Calculated properties

Nd$_5$O$_{12}$Tc$_2$ (space group C2/m) by r²SCAN shifted to the HSE06 gap (remark: 4f levels left out) => calculated absorption onset relative to the band gap 0.07 eV, direct-transition absorption onset at α = 10 × 10⁴ cm⁻¹ 1.24 eV, α$_{direct}$ at λ = 589 nm 0.00 per μm, ideal solar cell efficiency for a 0.5 μm thick absorber with direct absorption only 13.3 %
Al$_2$CaP$_4$Sr$_2$ (space group C2/m) by r²SCAN shifted to the HSE06 gap => calculated absorption onset relative to the band gap 0.49 eV, direct-transition absorption onset at α = 10 × 10⁴ cm⁻¹ 2.61 eV, α$_{direct}$ at λ = 589 nm 1.9 per μm, ideal solar cell efficiency for a 0.5 μm thick absorber with direct absorption only 19.2 %
KPoRbSe$_4$ (space group Cm) by r²SCAN+rVV10 shifted to the HSE06 gap => calculated absorption onset relative to the band gap 0.29 eV, direct-transition absorption onset at α = 10 × 10⁴ cm⁻¹ 2.18 eV, α$_{direct}$ at λ = 589 nm 7.7 per μm, ideal solar cell efficiency for a 0.5 μm thick absorber with direct absorption only 21.3 %
BrClF$_4$Fr$_2$Os (space group Fmm2) by r²SCAN shifted to the HSE06 gap => calculated absorption onset relative to the band gap 1.25 eV, direct-transition absorption onset at α = 10 × 10⁴ cm⁻¹ 4.38 eV, α$_{direct}$ at λ = 589 nm 0.00 per μm, ideal solar cell efficiency for a 0.5 μm thick absorber with direct absorption only 1.2 %
AgCl$_6$ReTl (space group P$\bar{3}$1c) by r²SCAN+rVV10 shifted to the HSE06 gap => calculated absorption onset relative to the band gap 0.13 eV, direct-transition absorption onset at α = 10 × 10⁴ cm⁻¹ 2.87 eV, α$_{direct}$ at λ = 589 nm 0.00 per μm, ideal solar cell efficiency for a 0.5 μm thick absorber with direct absorption only 8.0 %
C$_{21}$H$_{15}$ClO (space group Cc) by r²SCAN+rVV10 shifted to the HSE06 gap => calculated absorption onset relative to the band gap 0.03 eV, direct-transition absorption onset at α = 10 × 10⁴ cm⁻¹ 2.92 eV, α$_{direct}$ at λ = 589 nm 0.00 per μm, ideal solar cell efficiency for a 0.5 μm thick absorber with direct absorption only 5.5 %
O$_7$Si$_2$YbZr (space group C2) by r²SCAN shifted to the HSE06 gap => calculated absorption onset relative to the band gap 0.06 eV, direct-transition absorption onset at α = 10 × 10⁴ cm⁻¹ 2.18 eV, α$_{direct}$ at λ = 589 nm 3.7 per μm, ideal solar cell efficiency for a 0.5 μm thick absorber with direct absorption only 19.4 %
Rb3NaCe2Se6 (space group #12) by r²SCAN+rVV10 shifted to the HSE06 gap => calculated absorption onset relative to the band gap 0.12 eV, direct-transition absorption onset at α = 10 × 10⁴ cm⁻¹ 2.24 eV, α$_{direct}$ at λ = 589 nm 0.12 per μm, ideal solar cell efficiency for a 0.5 μm thick absorber with direct absorption only 18.5 %
Br$_2$I$_4$Pb$_3$ (space group R$\bar{3}$m) by r²SCAN shifted to the HSE06 gap with spin–orbit coupling => calculated absorption onset relative to the band gap 0.25 eV, direct-transition absorption onset at α = 10 × 10⁴ cm⁻¹ 2.86 eV, α$_{direct}$ at λ = 589 nm 0.00 per μm, ideal solar cell efficiency for a 0.5 μm thick absorber with direct absorption only 15.6 %
CsMn2PdBr8 (space group P-1) by r²SCAN+U+rVV10 shifted to the HSE06 gap => calculated absorption onset relative to the band gap 0.07 eV, direct-transition absorption onset at α = 10 × 10⁴ cm⁻¹ 1.81 eV, α$_{direct}$ at λ = 589 nm 18 per μm, ideal solar cell efficiency for a 0.5 μm thick absorber with direct absorption only 30.9 %
AgBaSbSe$_3$ (space group P2$_1$/m) by r²SCAN+rVV10 shifted to the HSE06 gap => calculated absorption onset relative to the band gap 0.23 eV, direct-transition absorption onset at α = 10 × 10⁴ cm⁻¹ 2.37 eV, α$_{direct}$ at λ = 589 nm 3.3 per μm, ideal solar cell efficiency for a 0.5 μm thick absorber with direct absorption only 24.2 %
GaO$_6$V$_2$ (space group Cm) by r²SCAN+U shifted to the HSE06 gap => calculated absorption onset relative to the band gap 0.07 eV, direct-transition absorption onset at α = 10 × 10⁴ cm⁻¹ 2.54 eV, α$_{direct}$ at λ = 589 nm 2.2 per μm, ideal solar cell efficiency for a 0.5 μm thick absorber with direct absorption only 21.8 %